DFT results

Compound; Symmetry; System; Method; Site-averaged O 1s BE (initial-state approximation) [eV]; Maximum O 1s BE difference between sites (initial-state estimate) [eV]
ScO(OH)·H2O; P2_1, #4; element: O; r2SCAN, initial state alone; 526.46; 1.16